Calculated properties

With r2SCAN with HSE06 band edges, we obtain for a native O interstitial in Ca2 O6 Pt1 Sn1 (P21/c) (at the allowed chemical potentials that minimize its formation energy) (remark: further charges may be stable) a formation energy with Fermi level at valence band top (charge 0) of 2.96 eV, a formation energy with Fermi level at valence band top (charge -1) of 5.68 eV and a formation energy with Fermi level at valence band top (charge -2) of 8.58 eV.
With r2SCAN+SOC, we obtain for electrons in the conduction band of monoclinic aluminum niobate (C2/m) a Seebeck coefficient at 900 K (doping 1e+18 per cm³) of -754 μV/K, a Seebeck coefficient at 900 K (doping 1e+19 per cm³) of -556 μV/K, a Seebeck coefficient at 900 K (doping 1e+20 per cm³) of -358 μV/K and a Seebeck coefficient at 900 K (doping 1e+21 per cm³) of -170 μV/K.
Calculations on a Bi vacancy in bismuth dioxide (C2/c) (on the 4e position, fractional coordinates 0, 0.23, 0.25) with r2SCAN with HSE06 band edges (remark: further charges may be stable) yield a unpaired electrons (charge +3) of 0.00, a unpaired electrons (charge +2) of 1, a unpaired electrons (charge +1) of 0.00 and a unpaired electrons (charge -3) of 0.00.
With DFT (r2SCAN), we obtain for B1 Li1 O6 Si2 (Ibam) a hole mass (along c) of 1.8 m_e, a hole mass (along b) of 3.0 m_e and a hole mass (along a) of 13 m_e.
With r2SCAN+rVV10 with HSE06 band edges, we obtain for phosphorene on MoSe2 an electron barrier from the lower sheet into the upper of -0.00525 eV.
Calculations on a native O interstitial in monoclinic gallium oxide with DFT (r2SCAN) yield a metastable transition level above valence band (0/-1) of 2.43 eV and a metastable transition level above valence band (-1/-2) of 2.25 eV.
With DFT (r2SCAN), we obtain for As1 H1 Hg1 O5 Zn1 (Pnma) an elastic constant (C11) of 88.7 GPa, an elastic constant (C12) of 37.5 GPa, an elastic constant (C13) of 52.6 GPa, an elastic constant (C22) of 111 GPa, an elastic constant (C23) of 72.9 GPa and an elastic constant (C33) of 220 GPa.
Calculations on Ag1 Al1 Cu1 (I4mm) with DFT (r2SCAN) yield a unscreened plasma energy of free electrons of 7.47 eV, a least unscreened plasma energy over polarisations of 5.88 eV, a plasmonic quality −ε1/ε2 at 633 nm of 0.81, a sunlight absorbed by an opaque piece of 29 %, a daylight through a 10 nm film of 30 % and a mean interband ε2 from 800 to 2500 nm of 26.
Calculations on P2 Rh1 Zr6 (P-62m) with DFT (r2SCAN) yield a mean Bader basin volume (Zr) of 16.7 Å³, a mean Bader basin volume (Rh) of 24.5 Å³ and a mean Bader basin volume (P) of 23.8 Å³.
Calculations on BiF3 (P63/mmc) (at 10 GPa) with DFT (LDA) yield a median energy of the optical transitions of 7.872 eV.
With HSEsol, we obtain for In4 P6 S18 (P21/c) a formation energy of -0.46 eV/atom.
With HISS, we obtain for Sr3Ta2TiO9 (P-3m1) a density of states within about 0.4 eV of the Fermi level of 0.187 states/eV per atom, a shear modulus (Hill average) of 103.3 GPa, a Young's modulus (Hill average) of 264.8 GPa, an elastic constant C11 of 331.9 GPa, an elastic constant C12 of 124.9 GPa and an elastic constant C13 of 147.4 GPa.
Calculations on Al2 La1 Pt1 Zn1 (I4mm) (fixed SrPtZnAl2 cell) with DFT (r2SCAN) yield a resistivity times mean free path, ρλ (along c) of 20.83 10⁻¹⁶ Ω m².
With r2SCAN+rVV10, we obtain for Ba6 Cl2 H1 N3 (P-3m1) an energy above hull of 7 meV/atom, a cohesive energy of 4.07 eV/atom and a density of 4.99 g/cm³.
Calculations on HfCo2Zn (P4/mmm) with DFT (r2SCAN) yield a mean interband ε2 from 800 to 2500 nm of 42.
With r2SCAN+U, we obtain for Br6 Li1 Tl1 U1 (P-31c) a magnetisation of 0.072 T.
With r2SCAN+U, we obtain for F6 Ni1 Pb1 (R-3) a vibrational free energy (50 K) of 49 meV/atom, a vibrational free energy (100 K) of 46 meV/atom, a vibrational free energy (200 K) of 32 meV/atom, a vibrational free energy (298 K) of 10 meV/atom, a vibrational free energy (600 K) of -98 meV/atom and a vibrational free energy (1000 K) of -300 meV/atom.
Calculations on P3 Ru1 (P-1) with r2SCAN+SOC (remark: The undoped crystal's own electrons and holes change the coefficient by 10 μV/K or more up to 10¹⁸ per cm³ at 900 K, and the second set's often at heavier doping and lower temperature too. Those values hang on the gap, and on giving electrons and holes the same relaxation time. r2SCAN usually makes a gap too narrow. HSE06 gives these bands a gap of 1.91 eV) yield a undoped conductivity over relaxation time (600 K) of 0.00011 ×10¹⁸ per Ω m s and a undoped conductivity over relaxation time (900 K) of 0.0082 ×10¹⁸ per Ω m s.
With DFT (r2SCAN), we obtain for Al3 Ba2 Si2 (C2/m) a reflectance (450 nm) of 49 %, a reflectance (550 nm) of 45 %, a reflectance (633 nm) of 46 % and a reflectance (650 nm) of 45 %.
Calculations on HfTiRh2 (Fm-3m) with DFT (r2SCAN) yield an absorption of a small sphere in water (400 to 700 nm) of 15 μm²/μm³ and an absorption of a small sphere in water (700 to 1350 nm) of 8.3 μm²/μm³.
Calculations on C2 Ta1 Ti1 (P4/mmm) with DFT (r2SCAN) yield an elastic constant (C11) of 602 GPa, an elastic constant (C12) of 181 GPa, an elastic constant (C13) of 128 GPa, an elastic constant (C33) of 668 GPa, an elastic constant (C44) of 207 GPa and an elastic constant (C66) of 260 GPa.
With r2SCAN+SOC, we obtain for Ba2 N2 Zn1 (I4/mmm) (remark: The undoped crystal's own electrons and holes change the coefficient by 10 μV/K or more up to 10¹⁸ per cm³ at 600 K and up to 10¹⁹ at 900 K, and the second set's often at heavier doping and lower temperature too. Those values, of which some even have their sign reversed, hang on the gap, and on giving electrons and holes the same relaxation time. r2SCAN usually makes a gap too narrow. HSE06 gives these bands a gap of 1.21 eV) a undoped Seebeck coefficient with scattering by density of states (600 K) of -330 μV/K and a undoped Seebeck coefficient with scattering by density of states (900 K) of -336 μV/K.
Calculations on As4 Ir3 Ni1 Sr2 (P-4m2) with DFT (r2SCAN) yield a field gradient Vzz (Sr) of -1.15 ×10²¹ V/m², a field gradient's asymmetry (Sr) of 0.00, a quadrupole coupling size (Sr) of 8.46 MHz, a highest NQR line (Sr) of 1.41 MHz, a field gradient Vzz (Ni) of 1.12 ×10²¹ V/m² and a field gradient's asymmetry (Ni) of 0.00.
Calculations on Cu2 La1 Sn2 (P21/m) with DFT (r2SCAN) yield a permittivity at 633 nm (ε1) of -0.26 and a permittivity at 633 nm (ε2) of 19.
With DFT (r2SCAN), we obtain for Ag1 Ba3 In2 Sr3 (P-62m) a field gradient Vzz (Ba) of -3.37 ×10²¹ V/m², a field gradient's asymmetry (Ba) of 0.37, a quadrupole coupling size (Ba) of 19.2 MHz, a highest NQR line (Ba) of 9.83 MHz, a field gradient Vzz (Sr) of 6.64 ×10²¹ V/m² and a field gradient's asymmetry (Sr) of 0.17.
With DFT (r2SCAN), we obtain for In4 Pd2 Zn1 (R-3m) an interband ε2 (3 eV) of 6.1 and an interband ε2 (5 eV) of 4.2.
With hybrid DFT (HSE06), we obtain for Ba1 Mg2 O8 V2 (I41/acd) an electronic permittivity of 3.49, a refractive index of 1.87, a birefringence of 0.048, a reflectance below the gap of 0.092 and an electronic polarisability of 17.6 Å³ per formula unit.
Calculations on Br4 Nb1 O1 Tl1 (C2) (at 3 gigapascals) with r2SCAN+rVV10 yield a lowest optical phonon at the zone centre (negative if imaginary) of 36.71 cm⁻¹.
Calculations on Cd3 Hg2 S4 Se1 (R3m) (under biaxial strain of +2% in the (0001) plane) with DFT (r2SCAN) yield a lowest optical phonon at the zone centre (negative if imaginary) of 20.17 cm⁻¹.
With optB86b-vdW, we obtain for Ba4 Ga3 Si1 (Amm2) a density of 4.90 g/cm³, an energy above competing phases of 37 meV/atom and a states at Fermi level of 1.10 per eV per atom.
Calculations on Ga1 In1 S1 Se2 (Cc) (under biaxial strain of -1% in the (010) plane) with DFT (r2SCAN) yield a lowest optical phonon at the zone centre (negative if imaginary) of 50.21 cm⁻¹, a mean electronic relative permittivity of 6.373 and a long-wavelength refractive index (mean over directions) of 2.525.
With r2SCAN+rVV10, we obtain for Tl3Ba2PaS6 (C2/m) a field gradient Vzz (Ba) of 7.07 ×10²¹ V/m², a field gradient's asymmetry (Ba) of 0.36, a quadrupole coupling size (Ba) of 40.3 MHz, a highest NQR line (Ba) of 20.6 MHz, a field gradient Vzz (Pa) of 8.04 ×10²¹ V/m² and a field gradient's asymmetry (Pa) of 0.01.